First-principles data

We ran r²SCAN on ScFe2B2C (I4/mmm) and found that its heat of formation is -0.35 eV atom⁻¹.